First-principles data

- Cd1 Mg1 N6 W3 [R3]: PBE volume of the conventional unit cell (hexagonal axes, 33 atoms) 382.8 Å³
- At4 Ba4 Cl1 N1 [I222]: r2SCAN+rVV10 volume of the conventional unit cell 835.6 Å³, number of atoms in the cell 20
- Al1 Cd2 Rb1 Te4 [I-42m]: r2SCAN+rVV10 volume of the conventional unit cell 549.8 Å³, number of atoms in the cell 16
- C6 Mo1 Si4 V1 [P3m1]: r2SCAN volume of the conventional unit cell (Z = 1) 131.4 Å³, volume per atom 10.95 Å³
- Al1 Fe1 Sc1 [Imma]: r2SCAN volume of the conventional unit cell 194.4 Å³, number of atoms in the cell 12
- In [Cmcm]: optB88-vdW volume of the conventional unit cell (4 atoms) 111.2 Å³
- Ba1 In2 P2 [P63/mmc]: r2SCAN+rVV10 volume of the conventional unit cell (Z = 2) 277.2 Å³
- Ag2 Al2 Y1 [I4/mmm]: r2SCAN volume of the conventional unit cell (10 atoms) 200.0 Å³, volume per atom 20.00 Å³